Computed values

SrCaNbTiO6 in Pmmm, no. 47; DFT-PBE; unit-cell volume (10 atoms): 126.3 Å³